HgGeMoBr6 (space group P4/nmm)
functional: r2SCAN+rVV10
cell volume: 596.5 Å³
number of atoms in the cell: 18